With r2SCAN with HSE06 band edges, we obtain for a vacant nitrogen site in calcium azide (Ca(N3)2) (Fddd) (Wyckoff position 16g (0.12, 0.12, 0.5)) a ZPL (h⁺ capture at q = 0) of 3.49 eV, a Franck–Condon shift for hole capture at charge 0 of 1.22 eV, an average phonon energy ⟨ħω⟩ for hole trapping at a defect of charge 0 of 161 meV, a classical barrier for nonradiative hole capture in charge state 0 of 1.05 eV and an E_em (radiative h⁺ capture, initial charge 0) of 2.26 eV.